Simulation summary

Formula, Space group, Method, Result
triclinic C12H11N3O3, P-1, r2SCAN+rVV10 shifted to the HSE06 gap, computed onset above band gap 0.03 eV; onset of direct absorption at 10 per μm 2.88 eV; direct absorption at 589 nm 0.00 per μm; efficiency of an ideal solar cell 0.5 μm thick by direct absorption 6.0 %
1T-tin disulfide, -, r2SCAN+rVV10 shifted to the HSE06 gap, computed onset above band gap 0.45 eV; onset of direct absorption at 10 per μm 3.05 eV; direct absorption at 589 nm 0.00 per μm; efficiency of an ideal solar cell 0.5 μm thick by direct absorption 6.2 %
monoclinic Ag2HgIBr3, Cm, r2SCAN+rVV10 shifted to the HSE06 gap, computed onset above band gap 0.63 eV; onset of direct absorption at 10 per μm 2.85 eV; direct absorption at 589 nm 0.34 per μm; efficiency of an ideal solar cell 0.5 μm thick by direct absorption 13.0 %
orthorhombic BaZnMnTe3 (barium zinc manganese telluride), Cmcm, r2SCAN+rVV10 shifted to the HSE06 gap, computed onset above band gap 0.65 eV; onset of direct absorption at 10 per μm 2.96 eV; direct absorption at 589 nm 0.39 per μm; efficiency of an ideal solar cell 0.5 μm thick by direct absorption 13.2 %
CsCdCmTe3, Cmcm, r2SCAN+rVV10 shifted to the HSE06 gap, computed onset above band gap 0.18 eV; onset of direct absorption at 10 per μm 2.76 eV; direct absorption at 589 nm 0.00 per μm; efficiency of an ideal solar cell 0.5 μm thick by direct absorption 12.2 %
trigonal Rb2Y2Te3S, P3m1, r2SCAN+rVV10 shifted to the HSE06 gap, computed onset above band gap 0.97 eV; onset of direct absorption at 10 per μm 2.89 eV; direct absorption at 589 nm 0.00 per μm; efficiency of an ideal solar cell 0.5 μm thick by direct absorption 4.4 %
hexagonal AgRhO2 (silver rhodium oxide), P63/mmc, r2SCAN shifted to the HSE06 gap, computed onset above band gap 0.31 eV; onset of direct absorption at 10 per μm 2.66 eV; direct absorption at 589 nm 0.00 per μm; efficiency of an ideal solar cell 0.5 μm thick by direct absorption 11.4 %
triclinic BaPtS6 (barium platinum sulfide), P-1, r2SCAN+rVV10 shifted to the HSE06 gap, computed onset above band gap 0.11 eV; onset of direct absorption at 10 per μm 2.72 eV; direct absorption at 589 nm 0.00 per μm; efficiency of an ideal solar cell 0.5 μm thick by direct absorption 13.2 %
Ti3O(PO4)3, P21/m, r2SCAN+U shifted to the HSE06 gap, computed onset above band gap 0.36 eV; onset of direct absorption at 10 per μm 4.44 eV; direct absorption at 589 nm 0.28 per μm; efficiency of an ideal solar cell 0.5 μm thick by direct absorption 9.7 %
tetragonal BaAgTeCl, P4/nmm, r2SCAN+rVV10 shifted to the HSE06 gap, computed onset above band gap 0.61 eV; onset of direct absorption at 10 per μm 3.16 eV; direct absorption at 589 nm 0.00 per μm; efficiency of an ideal solar cell 0.5 μm thick by direct absorption 8.0 %
BiMgO3, R3, r2SCAN shifted to the HSE06 gap, computed onset above band gap 0.65 eV; onset of direct absorption at 10 per μm 2.63 eV; direct absorption at 589 nm 0.00 per μm; efficiency of an ideal solar cell 0.5 μm thick by direct absorption 5.3 %
rhombohedral Li3EuMnN3 (lithium europium manganese nitride), R-3, r2SCAN shifted to the HSE06 gap, computed onset above band gap 0.01 eV; onset of direct absorption at 10 per μm 1.20 eV; efficiency of an ideal solar cell 0.5 μm thick by direct absorption 33.2 %
argyrodite Cu8SiS6, -, r2SCAN shifted to the HSE06 gap, computed onset above band gap 0.09 eV; onset of direct absorption at 10 per μm 2.87 eV; direct absorption at 589 nm 1.1 per μm; efficiency of an ideal solar cell 0.5 μm thick by direct absorption 19.9 %
Y2Sc4C3S3, C2/c, r2SCAN shifted to the HSE06 gap, computed onset above band gap 0.60 eV; onset of direct absorption at 10 per μm 1.35 eV; direct absorption at 589 nm 18 per μm; efficiency of an ideal solar cell 0.5 μm thick by direct absorption 10.3 %
Ba2AlNbS6, R-3m, r2SCAN shifted to the HSE06 gap, computed onset above band gap 0.59 eV; onset of direct absorption at 10 per μm 1.69 eV; direct absorption at 589 nm 38 per μm; efficiency of an ideal solar cell 0.5 μm thick by direct absorption 16.0 %
hexagonal W3MoSe4S4, P-6m2, r2SCAN shifted to the HSE06 gap + spin-orbit coupling, computed onset above band gap 1.04 eV; onset of direct absorption at 10 per μm 2.10 eV; direct absorption at 589 nm 10 per μm; efficiency of an ideal solar cell 0.5 μm thick by direct absorption 8.5 %